When conduction electrons in Ba$_{2}$ZnSb$_{2}$ (space group Ibam) is calculated with r2SCAN + spin-orbit coupling (remark: The undoped crystal's own electrons and holes change the coefficient by 10 μV/K or more up to 10¹⁹ per cm³ at 600 K and up to 10²⁰ at 900 K, and the second set's often at heavier doping and lower temperature too. Those values, of which some even have their sign reversed, hang on the gap, and on giving electrons and holes the same relaxation time. r2SCAN usually makes a gap too narrow. HSE06 gives these bands a gap of 0.58 eV), the thermopower S with 1e+18 carriers/cm³ at 600 K is -62 μV/K, the thermopower S with 1e+19 carriers/cm³ at 600 K is -386 μV/K, the thermopower S with 1e+20 carriers/cm³ at 600 K is -232 μV/K and the thermopower S with 1e+21 carriers/cm³ at 600 K is -88 μV/K.
When hole carriers in YKGeS₄ (space group #4) is calculated with r2SCAN + spin-orbit coupling, the thermopower S with 1e+18 carriers/cm³ at 600 K is 663 μV/K, the thermopower S with 1e+19 carriers/cm³ at 600 K is 465 μV/K, the thermopower S with 1e+20 carriers/cm³ at 600 K is 270 μV/K and the thermopower S with 1e+21 carriers/cm³ at 600 K is 102 μV/K.